Calculations on LiNb3O8 (space group Cm) with DFT (PBEsol) (remark: doubtful) yield a mean electron mass of 2.92 m_e.